With GGA-PBEsol, we obtain for In₆LaNi₃Pt in Amm2, #38 a volume per atom of 19.0 Å³ per atom.